- Na2GeTeO6 in P-31c, negative charge carriers (e⁻): r2SCAN + SOC thermopower at 900 K for a doping level of 1e+18 cm⁻³ -546 μV/K, thermopower at 900 K for a doping level of 1e+19 cm⁻³ -350 μV/K, thermopower at 900 K for a doping level of 1e+20 cm⁻³ -167 μV/K
- CaTe2O5 in P21/c, negative charge carriers (e⁻): r2SCAN + SOC thermopower at 900 K for a doping level of 1e+18 cm⁻³ -669 μV/K, thermopower at 900 K for a doping level of 1e+19 cm⁻³ -471 μV/K, thermopower at 900 K for a doping level of 1e+20 cm⁻³ -277 μV/K, thermopower at 900 K for a doping level of 1e+21 cm⁻³ -110 μV/K
- marcasite-type CoAs2, negative charge carriers (e⁻): HSE06 + SOC thermopower at 900 K for a doping level of 1e+18 cm⁻³ -4 μV/K, thermopower at 900 K for a doping level of 1e+19 cm⁻³ -4 μV/K, thermopower at 900 K for a doping level of 1e+20 cm⁻³ -5 μV/K, thermopower at 900 K for a doping level of 1e+21 cm⁻³ -8 μV/K
- ZnCa3O4 in P4/mmm, negative charge carriers (e⁻): r2SCAN + SOC thermopower at 900 K for a doping level of 1e+18 cm⁻³ -526 μV/K, thermopower at 900 K for a doping level of 1e+19 cm⁻³ -330 μV/K, thermopower at 900 K for a doping level of 1e+20 cm⁻³ -150 μV/K